r2SCAN+rVV10 gives BiSbAs2 (space group Pmc21) a unit cell volume of 222.7 Å³, a number of atoms in the cell of 8 and a volume per atom of 27.84 Å³.
DFT-PBE predicts that Ti3MoN2 (space group C2, no. 5) has a unit cell volume (Z = 2) of 150.7 Å³.
DFT (LDA) gives 2H-WSe2 a unit cell volume of 117.1 Å³ and a number of formula units Z of 2.
PET-OMat-S (machine-learned potential) gives rhombohedral Bi (space group R-3m, no. 166) a unit cell volume (hexagonal axes, 6 atoms) of 220.1 Å³ and a volume per atom of 36.68 Å³.
PET-OMAD-S (machine-learned potential) gives TiSi (space group Cmmm, no. 65) a unit cell volume of 56.36 Å³ and a number of atoms in the cell of 4.
DFT-PBEsol predicts that Sr3Ca3Sn10 (space group C2) has a unit cell volume of 923.4 Å³ and a number of formula units Z of 2.
DFT-r2SCAN predicts that Li2BaTe2 (space group P-3m1) has a unit cell volume (Z = 1) of 157.9 Å³.
DFT-r2SCAN gives CaTh3As4 (space group Pm-3m) a unit cell volume of 216.9 Å³, a number of formula units Z of 1 and a volume per atom of 27.11 Å³.
DFT-r2SCAN gives Hf3Tc2In (space group P4/mmm, no. 123) a unit cell volume of 112.5 Å³ and a number of formula units Z of 1.
vdW-DF3-opt1 gives BaPbTa2Se6 (space group P4/mmm) a unit cell volume of 254.8 Å³, a number of atoms in the cell of 10 and a volume per atom of 25.48 Å³.
DFT-PBE gives Y2PdInSn4 (space group P4/mmm, no. 123) a unit cell volume (8 atoms) of 192.8 Å³.
PET-OMAD-S (machine-learned potential) predicts that InAl2N2As (space group P3m1, no. 156) has a unit cell volume of 94.54 Å³ and a number of formula units Z of 1.
DFT-r2SCAN predicts that Zn2OS (space group I-42d, no. 122) has a unit cell volume (16 atoms) of 243.4 Å³.
DFT-r2SCAN predicts that LiGe (space group P2/m, no. 10) has a unit cell volume of 93.36 Å³, a number of atoms in the cell of 6 and a volume per atom of 15.56 Å³.
DFT-r2SCAN predicts that AgAlS2 (space group P3m1, no. 156) has a unit cell volume (Z = 1) of 73.40 Å³.
DFT-r2SCAN predicts that MgCuPI (space group Pmm2, no. 25) has a unit cell volume of 103.2 Å³, a number of formula units Z of 1 and a volume per atom of 25.79 Å³.